Calculated properties

Q: What does DFT-HSE06 give for Al3CuAg2W2 in P4mm, tetragonal?
A: The cell volume V is 121.8 Å³ and the number of formula units Z is 1.

Q: What does DFT-r2SCAN give for SmNa3Br6 in R3, rhombohedral?
A: The cell volume V (hexagonal axes, Z = 3) is 943.5 Å³ and the volume per atom is 31.45 Å³.

Task: estimate the SevenNet-l3i5 (machine-learned potential) result for TeMoO6 in P4cc, tetragonal.
Answer: cell volume V 218.5 Å³ and number of atoms in the cell 16

Task: estimate the MACE-MPA-0 (machine-learned potential) result for Au2Rb5KBr4 in C2/m, monoclinic.
Answer: cell volume V 999.0 Å³, number of atoms in the cell 24 and volume per atom 41.62 Å³

Q: What does r²SCAN+U give for CoAl2F9 in C2/m?
A: The cell volume V (24 atoms) is 296.2 Å³.

Task: estimate the PW91 result for Ni2IrCoSi4 in Pm, monoclinic.
Answer: cell volume V 102.9 Å³ and number of formula units Z 1

Q: What does MS-PBEl give for Hf2C3 in Cmcm, orthorhombic?
A: The cell volume V is 227.5 Å³ and the number of formula units Z is 4.

Q: What does DFT-r2SCAN give for Ti2Ni9Si in R-3m?
A: The cell volume V (hexagonal axes) is 397.8 Å³, the number of atoms in the cell is 36 and the volume per atom is 11.05 Å³.

Task: estimate the DFT-r2SCAN result for α-AgMgSb.
Answer: cell volume V (48 atoms) 1077 Å³ and volume per atom 22.44 Å³

Q: What does DFT-r2SCAN give for AlScGe3O9 in P-1, triclinic?
A: The cell volume V is 275.2 Å³ and the number of formula units Z is 2.

Task: estimate the DFT-HSE06 result for SnMg4C2Sb in P-6m2, hexagonal.
Answer: cell volume V (8 atoms) 144.4 Å³ and volume per atom 18.05 Å³

Q: What does SevenNet-0 (machine-learned potential) give for Zr2LaNaO6 in Pmm2, orthorhombic?
A: The cell volume V (Z = 1) is 146.3 Å³.

Task: estimate the DFT-r2SCAN result for AlV3C2 in P6_3/mmc, hexagonal.
Answer: cell volume V 130.6 Å³ and number of atoms in the cell 12

Q: What does DFT-PBE give for Sc2Si3N4O3 in P-42_1m, tetragonal?
A: The cell volume V (Z = 2) is 268.5 Å³ and the volume per atom is 11.19 Å³.

Q: What does r²SCAN+rVV10 give for Rb2HfI5Br in I4mm?
A: The cell volume V (18 atoms) is 730.3 Å³.

Task: estimate the r²SCAN+rVV10 result for Bi13Se2 in P-3m1, trigonal.
Answer: cell volume V 506.7 Å³, number of atoms in the cell 15 and volume per atom 33.78 Å³

Task: estimate the r²SCAN+rVV10 result for sillenite ZnBi12O20.
Answer: cell volume V (66 atoms) 1004 Å³

Task: estimate the DFT-r2SCAN result for BiPt2Pd4 in C2/m, monoclinic.
Answer: cell volume V 227.4 Å³, number of atoms in the cell 14 and volume per atom 16.24 Å³

Task: estimate the PET-OMat-S (machine-learned potential) result for MoTiGeSi3 in Amm2, orthorhombic.
Answer: cell volume V (Z = 2) 171.4 Å³

Task: estimate the DFT-r2SCAN result for W23OsN48 in C222, orthorhombic.
Answer: cell volume V (144 atoms) 2984 Å³

Q: What does WC give for Heusler SnMgNi2?
A: The cell volume V (16 atoms) is 228.1 Å³ and the volume per atom is 14.26 Å³.

Task: estimate the DFT-HSE06 result for NiSr2BaO4 in C2/c, monoclinic.
Answer: cell volume V (Z = 4) 528.2 Å³ and volume per atom 16.51 Å³

Q: What does DFT-r2SCAN give for ScMn6Si6 in P6/mmm?
A: The cell volume V (13 atoms) is 168.7 Å³.

Q: What does BEEF-vdW give for CsLa2Te3 in P-3m1?
A: The cell volume V is 247.0 Å³ and the number of formula units Z is 1.